We ran r2SCAN with HSE06 band edges on a substitutional F impurity at the S site in NaBS$_{2}$ (sodium metathioborate) (R$\bar{3}$c) (Wyckoff 18e, x = 0.24, y = 0, z = 0.25) and found that its transition level ε(+/0) measured from the VBM is 2.52 eV and its transition level ε(+/0) measured down from the CBM is 0.98 eV. When a Fe interstitial in melt-quenched amorphous Zr–O (33.3 at.% Zr and 66.7 at.% O) (site-averaged) is calculated with HSE06 hybrid DFT (remark: this method failed its lab check; a learned potential made the glass), the transition level ε(+/0) measured from the VBM is 4.51 eV and the transition level ε(+/0) measured down from the CBM is 0.70 eV. When interstitial Ca in Ca$_{2}$GeO$_{4}$ (calcium orthogermanate) (Pnma) is calculated with HSE06 hybrid DFT (remark: further charges may be stable), the transition level ε(2+/0) measured from the VBM is 4.24 eV and the transition level ε(2+/0) measured down from the CBM is 1.25 eV. When In on Cu's site in Cu2In2SeS3 (C2) is calculated with r2SCAN with HSE06 band edges (remark: further charges may be stable), the transition level ε(2+/+) measured from the VBM is 1.04 eV, the transition level ε(2+/+) measured down from the CBM is 0.04 eV, the transition level ε(+/0) measured from the VBM is 1.08 eV and the transition level ε(+/0) measured down from the CBM is 0.01 eV. We ran HSE06 hybrid DFT on an O vacancy defect in Rb$_{4}$ThMo$_{4}$O$_{16}$ (C2/c) (site (0.18, 0.29, 0.08), multiplicity 8, Wyckoff letter f) (remark: further charges may be stable) and found that its transition level ε(2+/+) measured from the VBM is 3.09 eV, its transition level ε(2+/+) measured down from the CBM is 2.06 eV and its transition level ε(+/0) measured from the VBM is 4.24 eV. When a Ga antisite on the N site in wurtzite gallium nitride is calculated with HSE06 hybrid DFT (remark: further charges may be stable), the transition level ε(+/0) measured from the VBM is 2.15 eV, the transition level ε(+/0) measured down from the CBM is 1.05 eV, the transition level ε(0/−) measured from the VBM is 2.47 eV and the transition level ε(0/−) measured down from the CBM is 0.73 eV. We ran HSE06 hybrid DFT on Mo on V's site in IrV3O9 (C2/c) (site 4e at 0 0.47 0.25) (remark: further charges may be stable) and found that its transition level ε(+/0) measured from the VBM is 0.90 eV and its transition level ε(+/0) measured down from the CBM is 0.77 eV. We ran r2SCAN with HSE06 band edges on Si on Ga's site in GaAl2P3 (Cc) and found that its transition level ε(+/0) measured from the VBM is 2.24 eV and its transition level ε(+/0) measured down from the CBM is 0.05 eV. We ran HSE06 hybrid DFT on Mg vacancy in Mg2Ga2SeS4 (P-3m1) and found that its transition level ε(2+/0) measured from the VBM is 0.34 eV and its transition level ε(2+/0) measured down from the CBM is 1.00 eV. We ran r2SCAN with HSE06 band edges on a substitutional N impurity at the S site in aktashite (Cu$_{6}$Hg$_{3}$As$_{4}$S$_{12}$) (Wyckoff site 9b, x = 0.11, y = 0.34, z = 0.72) and found that its transition level ε(0/−) measured from the VBM is 0.04 eV and its transition level ε(0/−) measured down from the CBM is 1.21 eV. We ran HSE06 hybrid DFT on O on F's site in SrCuSF (P4/nmm) and found that its transition level ε(0/−) measured from the VBM is 0.14 eV and its transition level ε(0/−) measured down from the CBM is 2.73 eV. We ran r2SCAN meta-GGA on Be on Al's site next to Be on Al's site in zinc-blende AlAs (F-43m) and found that its transition level ε(−/2−) measured from the VBM is 0.35 eV. When the Hf-Hf pair (Hf$_{\mathrm{Ge}}$–Hf$_{\mathrm{Ge}}$) in α-quartz germanium dioxide (P3$_{1}$21) is calculated with HSE06 hybrid DFT, the transition level ε(+/0) measured from the VBM is 0.84 eV and the transition level ε(+/0) measured down from the CBM is 4.63 eV. When N on O's site in BaSiO3 (R-3m) (site 9e at 0.5 0 0) is calculated with r2SCAN with HSE06 band edges, the transition level ε(+/0) measured from the VBM is 1.10 eV, the transition level ε(+/0) measured down from the CBM is 4.21 eV, the transition level ε(0/−) measured from the VBM is 1.80 eV and the transition level ε(0/−) measured down from the CBM is 3.51 eV. When Ni on Hf's site in HfO2 (P42/nmc) is calculated with HSE06 hybrid DFT (remark: further charges may be stable), the transition level ε(3+/2+) measured from the VBM is 1.21 eV, the transition level ε(3+/2+) measured down from the CBM is 5.16 eV, the transition level ε(2+/−) measured from the VBM is 1.42 eV and the transition level ε(2+/−) measured down from the CBM is 4.95 eV. We ran HSE06 hybrid DFT on O vacancy in Bi2P4O13 (C2/c) (site 8f at 0.11 0.49 0.39) and found that its transition level ε(2+/0) measured from the VBM is 3.10 eV, its transition level ε(2+/0) measured down from the CBM is 3.23 eV, its transition level ε(0/−) measured from the VBM is 4.88 eV, its transition level ε(0/−) measured down from the CBM is 1.45 eV, its transition level ε(−/2−) measured from the VBM is 6.09 eV and its transition level ε(−/2−) measured down from the CBM is 0.25 eV. We ran DD-RSH-CAM on a N vacancy defect in C$_{11}$H$_{16}$Cl$_{3}$N$_{5}$Pd (P$\bar{1}$) (Wyckoff position 2i (0.1, 0.8, 0.45)) and found that its transition level ε(+/0) measured from the VBM is 1.34 eV, its transition level ε(+/0) measured down from the CBM is 4.48 eV, its transition level ε(0/−) measured from the VBM is 4.82 eV and its transition level ε(0/−) measured down from the CBM is 0.99 eV. We ran r2SCAN with HSE06 band edges on interstitial O in Mg$_{3}$V$_{2}$O$_{8}$ (magnesium orthovanadate) (R$\bar{3}$m) and found that its transition level ε(3+/2+) measured from the VBM is 0.06 eV, its transition level ε(3+/2+) measured down from the CBM is 4.92 eV, its transition level ε(2+/+) measured from the VBM is 0.59 eV, its transition level ε(2+/+) measured down from the CBM is 4.39 eV, its transition level ε(+/0) measured from the VBM is 1.71 eV and its transition level ε(+/0) measured down from the CBM is 3.27 eV. We ran HSE06 hybrid DFT on a substitutional Sb impurity at the Ge site in BaCu$_{2}$GeSe$_{4}$ (P3$_{1}$21) and found that its transition level ε(+/0) measured from the VBM is 0.97 eV, its transition level ε(+/0) measured down from the CBM is 0.70 eV, its transition level ε(0/−) measured from the VBM is 1.29 eV and its transition level ε(0/−) measured down from the CBM is 0.38 eV. When an In antisite on the Ag site in ordered AgInSe$_{1.5}$S$_{0.5}$ (C2) is calculated with HSE06 hybrid DFT (remark: further charges may be stable), the transition level ε(2+/+) measured from the VBM is 1.11 eV, the transition level ε(2+/+) measured down from the CBM is 0.05 eV, the transition level ε(+/0) measured from the VBM is 1.15 eV and the transition level ε(+/0) measured down from the CBM is 0.01 eV. When a substitutional Ca impurity at the K site in alpha-potassium bifluoride is calculated with r2SCAN with HSE06 band edges (remark: further charges may be stable), the transition level ε(+/0) measured from the VBM is 8.62 eV and the transition level ε(+/0) measured down from the CBM is 0.78 eV. When a Te vacancy defect in ordered Sn$_{0.5}$Ge$_{0.5}$Te (Pnma) (Wyckoff site 4c, atomic coordinates 0.39, 0.25, 0.66) is calculated with r2SCAN+rVV10 with HSE06 band edges (remark: further charges may be stable), the transition level ε(2+/0) measured from the VBM is 0.13 eV and the transition level ε(2+/0) measured down from the CBM is 0.46 eV. When the vacancy-Sn pair (Vac$_{\mathrm{Zn}}$–Sn$_{\mathrm{In}}$) in InGaZnO$_{4}$ (IGZO) (P2/m) (ordered arrangement of the alloy atoms) is calculated with r2SCAN meta-GGA (remark: the host may rearrange around Sn_In–v_Zn(+1); Sn_In–v_Zn can rearrange into a lower defect), the transition level ε(+/−) measured from the VBM is 0.04 eV. When Se on Zn's site in CdZn4Se5 (I-4m2) (site 4e at 0 0 0.2) is calculated with HSE06 hybrid DFT (remark: further charges may be stable), the transition level ε(2+/+) measured from the VBM is 0.19 eV, the transition level ε(2+/+) measured down from the CBM is 1.92 eV, the transition level ε(+/0) measured from the VBM is 0.53 eV, the transition level ε(+/0) measured down from the CBM is 1.58 eV, the transition level ε(0/2−) measured from the VBM is 1.87 eV and the transition level ε(0/2−) measured down from the CBM is 0.24 eV. We ran HSE06 hybrid DFT on a substitutional N impurity at the S site in CdZn$_{2}$S$_{3}$ (Cc) (Wyckoff position 4a (0.11, 0.42, 0.37)) and found that its transition level ε(2+/+) measured from the VBM is 0.13 eV, its transition level ε(2+/+) measured down from the CBM is 2.69 eV, its transition level ε(+/0) measured from the VBM is 0.33 eV, its transition level ε(+/0) measured down from the CBM is 2.49 eV, its transition level ε(0/−) measured from the VBM is 0.50 eV and its transition level ε(0/−) measured down from the CBM is 2.32 eV. When a substitutional F impurity at the O site in Mg$_{3}$Nb$_{2}$O$_{8}$ (Cmce) (16g site at (0.24, 0.12, 0.49)) is calculated with HSE06 hybrid DFT (remark: further charges may be stable), the transition level ε(+/0) measured from the VBM is 4.22 eV, the transition level ε(+/0) measured down from the CBM is 1.89 eV, the transition level ε(0/−) measured from the VBM is 4.75 eV and the transition level ε(0/−) measured down from the CBM is 1.37 eV. We ran HSE06 hybrid DFT on interstitial S in ZnP$_{2}$S$_{6}$ (C2/c) (remark: further charges may be stable) and found that its transition level ε(0/−) measured from the VBM is 2.40 eV, its transition level ε(0/−) measured down from the CBM is 0.64 eV, its transition level ε(−/2−) measured from the VBM is 2.85 eV and its transition level ε(−/2−) measured down from the CBM is 0.20 eV. We ran HSE06 hybrid DFT on a substitutional Sn impurity at the In site in AuInS (P2$_{1}$/c) and found that its transition level ε(+/0) measured from the VBM is 1.37 eV and its transition level ε(+/0) measured down from the CBM is 0.02 eV. When a substitutional vanadium impurity at the U site in PbUO$_{2}$(SeO$_{3}$)$_{2}$ (Pmc2$_{1}$) is calculated with r2SCAN with HSE06 band edges (remark: further charges may be stable), the transition level ε(3+/0) measured from the VBM is 0.65 eV, the transition level ε(3+/0) measured down from the CBM is 2.90 eV, the transition level ε(0/−) measured from the VBM is 1.17 eV and the transition level ε(0/−) measured down from the CBM is 2.38 eV. We ran r2SCAN+rVV10 with HSE06 band edges on a substitutional Al impurity at the Mg site in LaMg$_{3}$Bi$_{3}$ (R$\bar{3}$) (remark: further charges may be stable) and found that its transition level ε(+/0) measured from the VBM is 0.96 eV and its transition level ε(+/0) measured down from the CBM is 0.08 eV. When a substitutional Mg impurity at the Lu site in fergusonite lutetium tantalate (C2/c) is calculated with DD-RSH-CAM, the transition level ε(3+/2+) measured from the VBM is 0.87 eV and the transition level ε(3+/2+) measured down from the CBM is 6.07 eV. We ran r2SCAN+rVV10 with HSE06 band edges on a Se vacancy defect in CdInPSe (R3m) and found that its transition level ε(2+/0) measured from the VBM is 0.62 eV and its transition level ε(2+/0) measured down from the CBM is 0.74 eV.